Simulation summary

[PBEsol+DMFT] monoclinic VNiO4 (space group No. 13), -0.75% [010] uniaxial strain: Sommerfeld coefficient γ = 30.900 mJ/(mol K²)
[r²SCAN, harmonic, at constant volume] orthorhombic Ti4LaSr3N8 (space group No. 35): constant-volume heat capacity at 298 K (r2SCAN, harmonic approximation) = 314 J/(mol K)
[DFT (r2SCAN)] orthorhombic Ni5Ca4P5 (space group No. 63): energy above the hull (EAH) = 33 meV per atom, E_coh = 4.43 eV atom⁻¹, total DOS at the Fermi energy = 0.46 per eV per atom, bare Sommerfeld coefficient = 15.3 mJ/(mol K²), theoretical density = 4.45 g/cm³
[PBEsol+DMFT] trigonal Cu3Ni6Ru5Co (space group No. 157): Sommerfeld coefficient γ = 60.81 mJ/(mol K²)
[PBEsol+DMFT] orthorhombic NiCo4 (space group No. 71), (100) biaxial strain, ε = -1.6%: Sommerfeld coefficient γ = 70.45 mJ/(mol K²)
[DFT (r2SCAN)] trigonal Sn2Cd2EuSr (space group No. 156): energy above the hull (EAH) = 3 meV per atom, E_coh = 2.74 eV atom⁻¹, total DOS at the Fermi energy = 0.11 per eV per atom, bare Sommerfeld coefficient = 1.50 mJ/(mol K²), theoretical density = 6.81 g/cm³, spin-orbit-corrected formation energy per atom = -0.636 eV atom⁻¹
[PBEsol+DMFT] Ti2CF2 MXene: Sommerfeld coefficient γ = 6.330 mJ/(mol K²)
[DFT (r2SCAN)] monoclinic Zn6Cu3Sc (space group No. 14): energy above the hull (EAH) = 56 meV per atom, E_coh = 2.62 eV atom⁻¹, total DOS at the Fermi energy = 0.34 per eV per atom, bare Sommerfeld coefficient = 8.1 mJ/(mol K²), theoretical density = 7.26 g/cm³
[DFT (r2SCAN)] orthorhombic MoWB (space group No. 69): energy above the hull (EAH) = 49 meV per atom, E_coh = 6.90 eV atom⁻¹, total DOS at the Fermi energy = 0.61 per eV per atom, bare Sommerfeld coefficient = 4.35 mJ/(mol K²), theoretical density = 13.18 g/cm³, spin-orbit-corrected formation energy per atom = -0.294 eV atom⁻¹
[PBEsol+DMFT at 600 K with a fixed double counting] tetragonal MoTi2Ge2 (space group No. 127): spectral weight on magnetic ions normalised to the total at the poorer edge of the DMFT energy gap, assigned 0 if there is no gap or a broad band sets it = 0.00 %, electronic heat capacity coefficient by DMFT = 4.65 mJ/(mol K²)
[DFT (r2SCAN)] tetragonal Sn4AgPt3Ca2 (space group No. 115): energy above the hull (EAH) = 67 meV per atom, E_coh = 4.39 eV atom⁻¹, total DOS at the Fermi energy = 0.40 per eV per atom, bare Sommerfeld coefficient = 9.4 mJ/(mol K²), theoretical density = 9.13 g/cm³, spin-orbit-corrected formation energy per atom = -0.661 eV atom⁻¹
[DFT (r2SCAN)] tetragonal NiMnScP2 (space group No. 119): energy above the hull (EAH) = 170 meV per atom, E_coh = 4.63 eV atom⁻¹, total DOS at the Fermi energy = 0.32 per eV per atom, bare Sommerfeld coefficient = 3.85 mJ/(mol K²), theoretical density = 5.41 g/cm³